DFT results

Ni3AuAs8 [R-3, No. 148]
functional: r²SCAN
E_form: -0.2 eV atom⁻¹

PdTeO3 [P21/m, No. 11], +1% biaxial strain in the (001) plane
functional: rev-vdW-DF2
calculated VBM–CBM gap: 0.6 eV

C10H6Cl2N2O2 [P21/c]
functional: r²SCAN+rVV10
E above hull: 312 meV per atom
cohesion energy: 5.13 eV atom⁻¹
ρ: 1.72 g/cm^3

Cs3ThBr7 [Cm, No. 8]
functional: r²SCAN+rVV10
Th-site V_zz: -6.03 ×10²¹ V/m²
thorium electric field gradient (EFG) asymmetry parameter: 0.58
absolute value of the nuclear quadrupole coupling constant of thorium: 453 MHz
highest Th NQR frequency: 129 MHz

Ba2RuRhSi2 [P-4m2, No. 115]
functional: r²SCAN+rVV10
E_form: -0.7 eV atom⁻¹

Rb3AgHg2Cl8 [P-3m1, No. 164]
functional: HSE
calculated VBM–CBM gap: 2.6 eV

LaMg3Cu8 [R3m, No. 160]
functional: r²SCAN
volume per atom: 15 A^3/atom

Cr3Si-type Mo3Sn
functional: r²SCAN
volume per atom: 17 A^3/atom

TaP2Se6 [R3]
functional: r²SCAN+rVV10
Ta 5d PDOS per atom integrated over occupied states: 3.7
band center ε_5d − E_F of occupied Ta states: -3.62 eV
P 3p PDOS per atom integrated over occupied states: 3.0
Se 4p PDOS per atom integrated over occupied states: 4.3
band center ε_4p − E_F of occupied Se states: -3.54 eV

Nb4N5 [I4/m], (001) surface, slab: large
functional: RPBE
*NH3 adsorption energy ΔE from RPBE: -0.56 eV

CsLaS2 [R-3m, No. 166]
functional: r²SCAN+rVV10
B_0: 42 GPa

SmNi2B2C [I4/mmm, No. 139]
functional: r²SCAN
shear modulus of elasticity: 79 GPa
Young modulus: 209 GPa